At the r2SCAN shifted to the HSE06 gap with spin–orbit coupling level, In2AgSbTe2 in Cmc21 shows a refractive index extrapolated to infinite wavelength of 3.61, an electronic dielectric constant of 13.0, a refractive index n (λ = 589 nm) of 3.42, a Δn (long-wavelength limit) of 0.526, a 589 nm birefringence of 0.750 and a direct-transition absorption onset at α = 1 × 10⁴ cm⁻¹ of 0.46 eV.

At the r2SCAN with spin–orbit coupling level, NaK3Se4 in Immm shows a SOC-induced valence-band spin splitting of 0.00 meV, a linear spin-splitting coefficient for holes of 0.00 eV Å, a CB spin splitting of 0.00 meV and a CB spin-splitting coefficient α of 0.00 eV Å.

According to r2SCAN with HSE06 band edges, a missing aluminum atom in Al2Ag2TeS3 in C2 has a transition level ε(0/-1) measured from the VBM of 1.10 eV, a transition level ε(0/-1) measured down from the CBM of 1.50 eV, a transition level ε(-1/-2) measured from the VBM of 1.38 eV, a transition level ε(-1/-2) measured down from the CBM of 1.21 eV, a transition level ε(-2/-3) measured from the VBM of 1.98 eV and a transition level ε(-2/-3) measured down from the CBM of 0.62 eV.

According to WC, Ru3Ti in Pm-3m has a near-Fermi-level density of states (DOS, window half-width ≈ 0.2 eV) of 1.175 states/eV per atom and a mean Fermi speed of 4.299 10⁵ m/s.

At the r²SCAN level, YbNbO4 in C2/c shows an electron effective mass along a direction 6° from [001] of 21 mₑ.

At the r2SCAN+rVV10 level, ZrSe2S in P21/m (absolute temperature 600 K) shows a lattice contribution to the thermal conductivity of 3.4 W m⁻¹ K⁻¹, a lattice thermal conductivity κ_pure of isotopically pure material of 3.4 W m⁻¹ K⁻¹, a lattice thermal conductivity at a crystallite size of 100 nm of 2.3 W m⁻¹ K⁻¹, a thermal diffusivity due to phonons of 1.9 mm²/s, a C_V/V of 1.77 MJ/(m³ K) and a mode-heat-capacity-weighted average anharmonic linewidth as a percentage of frequency of 2.8.

At the r²SCAN level, V3Rh4Pd in Pmma shows a V 3d electron count per atom (filled states) of 3.8, a centroid of the occupied V 3d PDOS (E_F = 0) of -1.99 eV, a Rh 4d electron count per atom (filled states) of 8.2, a centroid of the occupied Rh 4d PDOS (E_F = 0) of -3.05 eV, a Pd 4d electron count per atom (filled states) of 9.1 and a centroid of the occupied Pd 4d PDOS (E_F = 0) of -3.86 eV.

According to r²SCAN, RhPd2S4 in Imma has an ε_2 at 3 eV excluding the intraband (Drude) term of 12 and an ε_2 at 5 eV excluding the intraband (Drude) term of 3.2.

At the GGA-PBEsol level, Zr6Y2N7 in Fm-3m shows a K_0 of 214 GPa.

At the r2SCAN+rVV10 level, a (2 1 0)-oriented HfBa4As4 surface in P42/nmc (Ba (out of BaAs) termination above As (out of BaAs), Ba (out of BaAs), As (out of BaAs), Ba (out of BaAs), Hf, As (out of BaAs) and BaAs) shows a γ_surf of 0.59 J/m2.

At the HSE level, CeNaSe2 in R-3m shows a net magnetic moment μ of 0.25 Bohr magnetons per atom.

According to r²SCAN, double perovskite WMgLaNaO6 in C2/m has a percent change in lattice parameter a per 1% change in volume of 0.36, a percent change in lattice parameter b per 1% change in volume of 0.25 and an axial strain ε_c (%) at a volume strain of 1% of 0.39.

According to GGA-PBEsol, Al3Cu2AgZr2Sc in Amm2 (remark: without LO-TO splitting) has a top zone-centre optical mode of 330 cm⁻¹.

At the r2SCAN+rVV10 level, KN2SO2F5 in P21/m (remark: has imaginary modes; without LO-TO splitting) shows a top zone-centre optical mode of 1435 cm⁻¹.

According to r²SCAN, tetragonal WCaO4 (remark: without LO-TO splitting) has a top zone-centre optical mode of 925 cm⁻¹. As measured, it has a highest zone-centre phonon of 912 cm⁻¹ (scheelite, single crystal, Raman, Ag mode).

According to r²SCAN, ZnPd2CoSc4 in R-3m has a K_0 of 105 GPa.

According to r²SCAN, Ga3Ca3As4 in C2/m has an E_form of -0.86 eV per atom.

According to HSE06+D3(BJ), C5H5NS3 in P-1 has an electron band mass of 1.04 mₑ.

According to r²SCAN, In2CdCu2Se5 in Cm has a theoretical density of 5.65 g/cm3, an energy relative to the most stable decomposition products of 12 meV atom⁻¹ and an E_coh of 3.22 eV per atom.

At the r2SCAN+U level, SrMnSe2O8 in R-3 shows an electron band mass of 0.50 mₑ.

According to r²SCAN, InCu in P6/mmm has a ρλ product along the least favorable axis of 12.3 ×10⁻¹⁶ Ω m².

According to r²SCAN, In3C2F in Pm has a calculated VBM–CBM gap of 0.00 eV.

According to r2SCAN+rVV10, AgZnGaTe3 in Cm has an Ag 4d electron count per atom (filled states) of 9.9, a band center ε_4d − E_VBM of occupied Ag states of -4.15 eV, a Zn 3d electron count per atom (filled states) of 10, a band center ε_3d − E_VBM of occupied Zn states of -7.51 eV, a Ga 4s electron count per atom (filled states) of 1.2 and a band center ε_4s − E_VBM of occupied Ga states of -7.64 eV.

According to HISS, AgNiY in Pmma has a calculated VBM–CBM gap of 0.00 eV.

According to r2SCAN+rVV10, BaNpSe3 in Pnma has an EFG V_zz (Ba) of -1.73 ×10²¹ V/m², a (V_xx − V_yy)/V_zz at the Ba site of 0.47, a modulus of the barium nuclear quadrupole coupling e²Qq/h of 9.90 MHz and a max. NQR freq. (Ba) of 5.13 MHz.

At the r²SCAN level, NaGdTiO4 in P4/nmm (remark: without LO-TO splitting) shows a top zone-centre optical mode of 899 cm⁻¹.

At the MACE-MPA-0 (a learned potential that was trained on PBE), at its own relaxed structure and not DFT's level, SnFeRh2 in I4/mmm shows an E_form of -0.31 eV per atom.

According to GGA-PBEsol, NaLaS2 in R-3m has a V/N of 24.8 A^3/atom.

According to r2SCAN+rVV10, K2SbAs in Amm2 has a V/N of 33.9 A^3/atom.

According to HSE06 with spin–orbit coupling, the junction between InSb0.4375P0.5625 and Al0.5In0.5Sb grown on In0.125Al0.875Sb(001) has a conduction band discontinuity ΔE_c (positive if higher in Al0.5In0.5Sb) of 0.858 eV, a valence band discontinuity ΔE_v (positive if higher in InSb0.4375P0.5625) of -0.246 eV, a calculated energy gap of InSb0.4375P0.5625 of 0.455 eV and a calculated energy gap of Al0.5In0.5Sb of 1.07 eV.

According to r²SCAN, La2Pd in Pnma has an elastic shear modulus of 13 GPa and an elastic modulus of 35 GPa.

According to r2SCAN+SOC, a (1 1 0)-oriented Pd2LaGeSb surface in P4/nmm (t_film = 6.7 Å) has a workfunction of 4.04 eV.